Computed values

SrYAgF₆ (P3̄1c)
functional: DFT (r2SCAN)
nearest neighbours (Y–F): 2.18 Å
nearest neighbours (Sr–F): 2.43 Å
nearest neighbours (Ag–F): 2.46 Å

monolayer phosphorene on NbN(100)
functional: r2SCAN+rVV10 with HSE06 band edges
remark: this method failed a lab check: a barrier's change between two contacts, against spectra
electron barrier: 0.103 eV
hole barrier: 1.41 eV

27R-SiC (R3m), (10-11) surface
functional: r2SCAN+rVV10
remark: may be polar
surface energy: 3.6 J/m2
experimental value: SiC (hexagonal, P63mc): mean surface energy 3 J/m²

SnZnSSe (P3m1), under biaxial strain of +2% in the (0001) plane
functional: r2SCAN+rVV10
lattice constant a: 3.935 Å
lattice constant c: 15.63 Å
density: 4.677 g/cm³
mean distance to the nearest neighbour: 2.505 Å
shortest distance from Se to its first shell of neighbours: 2.718 Å
longest distance from Se to its first shell of neighbours: 2.719 Å